Task: estimate the r²SCAN+rVV10 result for CsRb₄CuO₂Se (space group #123).
Answer: valence-band hole effective mass within the ab plane 2.7 m₀ and c-axis hole effective mass 28 m₀

Q: What does HSE06 hybrid DFT give for the ordered Mg₀.₅Cd₀.₅S₀.₅Se₀.₅ (11-20) surface (space group #156) (10.4 Å thick film)?
A: The surface ionization potential is 6.77 eV.